Calculated properties

According to SCAN, Al2B6Ta in R-3m, rhombohedral has a density of states within about 0.4 eV of the Fermi level of 0.140 states/eV per atom. According to GGA-PBEsol, Cd5Mg in P-62m, hexagonal has a density of states within about 0.4 eV of the Fermi level of 0.270 states/eV per atom, a highest zone-centre vibration of the computed cell of 203.9 cm⁻¹ and an energy of mixing from Cd and Mg in the P63/mmc structure of -50.13 meV/atom. According to GGA-PBEsol, CaCo2Zn9 in P6/mmm (-1.2% biaxial strain in the (0001) plane) (remark: doubtful: the average over energy may be far from the value at the Fermi level itself, and can even change the other way) has a density of states within about 0.4 eV of the Fermi level of 0.528 states/eV per atom. At the GGA-PBE level, Mn substituting for Ni in CoNiSi4 in P4/mmm, tetragonal (1-in-4 replacement) shows a density of states within about 0.4 eV of the Fermi level of 0.340 states/eV per atom, a spin polarisation near the Fermi level of -9.38 %, a net spin moment of the cell of 0.829 μB and a largest spin moment on one atom of 0.650 μB.